With r2SCAN+rVV10 with HSE06 band edges, we obtain for the H vacancy (V_H) in C9H10N4S2 in P-1 (Wyck. 2i, x/a = 0.13, y/b = 0.06, z/c = 0.0) (remark: further charges may be stable) a transition level above valence band (0/-1) of 2.96 eV and a transition level below conduction band (0/-1) of 1.24 eV. With r2SCAN with HSE06 band edges, we obtain for a Se-for-Sb substitution (Se_Sb) in half-Heusler ScPdSb (remark: further charges may be stable) a transition level above valence band (+1/0) of 0.44 eV and a transition level below conduction band (+1/0) of 0.03 eV. With r2SCAN with HSE06 band edges, we obtain for a S-for-F substitution (S_F) in cubic barium fluoride in Fm-3m (remark: further charges may be stable) a transition level above valence band (0/-1) of 4.73 eV and a transition level below conduction band (0/-1) of 4.04 eV. Calculations on a F-for-Se substitution (F_Se) in Mg2Cd2TeSe3 in C2 (4c position, (x, y, z) = (0.25, 0.24, 0.26)) with r2SCAN+rVV10 with HSE06 band edges yield a transition level above valence band (+1/-1) of 1.78 eV and a transition level below conduction band (+1/-1) of 0.61 eV. Calculations on an In-for-Cd substitution (In_Cd) in Cd4TeSe3 in R3m (Wyckoff site 3a, x = 0, y = 0, z = 0) with r2SCAN+rVV10 with HSE06 band edges yield a transition level above valence band (+1/0) of 0.90 eV and a transition level below conduction band (+1/0) of 0.02 eV. Calculations on a N-for-O substitution (N_O) in amorphous ScO (atomic ratio Sc:O = 40:60) (⟨…⟩ over sites) with hybrid DFT (HSE06) (remark: this method failed its lab check; a learned potential made the glass) yield a transition level above valence band (+1/0) of 2.26 eV, a transition level below conduction band (+1/0) of 3.22 eV, a transition level above valence band (0/-1) of 1.92 eV, a transition level below conduction band (0/-1) of 3.56 eV, a transition level above valence band (+1/-1) of 2.09 eV and a transition level below conduction band (+1/-1) of 3.39 eV. Calculations on antisite O on the P sublattice (O_P) in YZnPO in R-3m with DD-RSH-CAM (remark: further charges may be stable) yield a transition level above valence band (+1/-1) of 0.36 eV, a transition level below conduction band (+1/-1) of 1.93 eV, a transition level above valence band (-1/-2) of 2.03 eV, a transition level below conduction band (-1/-2) of 0.25 eV, a transition level above valence band (-2/-3) of 2.07 eV and a transition level below conduction band (-2/-3) of 0.21 eV. With DD-RSH-CAM, we obtain for a C-for-O substitution (C_O) in titania-II (remark: further charges may be stable) a transition level above valence band (+4/+3) of 3.29 eV, a transition level below conduction band (+4/+3) of 1.59 eV, a transition level above valence band (+3/+2) of 3.42 eV, a transition level below conduction band (+3/+2) of 1.46 eV, a transition level above valence band (+2/-2) of 3.49 eV and a transition level below conduction band (+2/-2) of 1.39 eV. Calculations on Y on Hf's site next to Y on Hf's site in HfZrO4 in Pc (an ordered alloy) with DFT (r2SCAN) (remark: the host may rearrange around Y_Hf–Y_Hf(+2); the host may rearrange around Y_Hf–Y_Hf(+1)) yield a transition level above valence band (+2/+1) of -0.43 eV. With hybrid DFT (HSE06), we obtain for antisite Lu on the Rb sublattice (Lu_Rb) in RbLuO2 in R-3m (remark: further charges may be stable) a transition level above valence band (+2/+1) of 4.37 eV, a transition level below conduction band (+2/+1) of 0.65 eV, a transition level above valence band (+1/0) of 4.75 eV and a transition level below conduction band (+1/0) of 0.27 eV. With hybrid DFT (HSE06), we obtain for the Cu vacancy (V_Cu) in Er3CuSnS7 in P63 (remark: 4f levels left out) a transition level above valence band (+1/-1) of 0.52 eV and a transition level below conduction band (+1/-1) of 1.96 eV. With hybrid DFT (HSE06), we obtain for an As-for-Si substitution (As_Si) in La4SiO8 in Pnma a transition level above valence band (+1/-1) of 3.19 eV, a transition level below conduction band (+1/-1) of 2.51 eV, a transition level above valence band (-1/-3) of 4.43 eV and a transition level below conduction band (-1/-3) of 1.27 eV.